DFT results

- cobalt germanide Co2Ge in Pnma, P in dilute solid solution: r²SCAN (remark: it replaces Ge; with a chemical potential of -0.21 eV for the replaced atom) enthalpy of solution from the pure element -1.16 eV
- khatyrkite (CuAl2), Fe in dilute solid solution: r²SCAN (remark: it replaces Cu; with a chemical potential of -0.48 eV for the replaced atom) enthalpy of solution from the pure element -0.12 eV
- Ni2In-type Zr2Al, Sn in dilute solid solution: r²SCAN (remark: it replaces Al; with a chemical potential of -1.16 eV for the replaced atom) enthalpy of solution from the pure element -1.60 eV
- niobium aluminum carbide Nb4AlC3 in P6_3/mmc, Ti in dilute solid solution: r²SCAN (remark: it replaces Nb; with a chemical potential of -0.44 eV for the replaced atom) enthalpy of solution from the pure element -1.42 eV